crystal, space group, case, functional, remark, result
AgSn2InTe4, P2/m, +3% biaxial strain parallel to (100), rMS-RPBEl, -, calculated VBM–CBM gap 0.0 eV
β-molybdenum(IV) telluride, -, -, r2SCAN+rVV10, -, n(Mo 4d) per atom summed over filled states 5.4; normalized first moment of the occupied Mo 4d projected density of states about EF -2.66 eV; n(Te 5s) per atom summed over filled states 1.8; normalized first moment of the occupied Te 5s projected density of states about EF -11.51 eV; n(Te 5p) per atom summed over filled states 4.1; normalized first moment of the occupied Te 5p projected density of states about EF -3.22 eV
Cs3Ag2MnBr9, P-3m1, -, r2SCAN+U+rVV10, -, net magnetization 0.0 μB/atom
Na3AgU2S6, C2/m, -, r2SCAN, -, shortest U–S bond length 2.70 Å; shortest Na–S bond length 2.81 Å; shortest Ag–S bond length 2.86 Å
InSe(0001) [P-6m2] on rock-salt LiI(100), -, -, r2SCAN+rVV10 with HSE06 band edges, -, hole barrier from the film into the substrate 0.555 eV; electron barrier from the substrate into the film -3.31 eV
glassy GeTeSe8, -, -, r2SCAN+rVV10, a learned potential made the glass, optical dielectric constant 8.04; static relative permittivity 11.8
C-type yttrium sesquioxide, -, complex formed by a N atom occupying an O lattice site and a Hf atom occupying an Y lattice site, r2SCAN, -, "energy of the lowest-lying structure found with net charge 0 and pair distance 4.0 Å, referenced to the closest pair 0.44 eV; energy of the lowest-lying structure found with net charge 0 and pair distance 4.22 Å, referenced to the closest pair 0.47 eV; energy of the lowest-lying structure found with net charge 0 and pair distance 4.47 Å, referenced to the closest pair 0.48 eV; energy of the lowest-lying structure found with net charge 0 and pair distance 4.49 Å, referenced to the closest pair 0.47 eV; energy of the lowest-lying structure found with net charge 0 and pair distance 4.5 Å, referenced to the closest pair 0.44 eV; energy of the lowest-lying structure found with net charge 0 and pair distance 4.51 Å, referenced to the closest pair 0.45 eV"
Cu2FeGeS4, I-42m, -, r2SCAN and PBEsol+U, signs depend on the cell's orientation, piezo constant e14 0.05 C/m²; piezo constant e36 -0.07 C/m²
TaNi6Ga, P-6m2, "neutral O interstitial, 24-atom cell, chemical potentials of the pure elements", PBEsol, -, ΔEf -0.3 eV
CO2 (carbon dioxide), P4_2/mnm, 1 GPa, HISS, -, electron band mass 0.72 m_0
Cu2MnTiS4, I-42m, -, r2SCAN, -, effective hole mass parallel to the ab plane 3.0 m_0; c-axis hole effective mass 1.9 m_0
TiCo5Al4, P4/mmm, -, r2SCAN, -, K0 178 GPa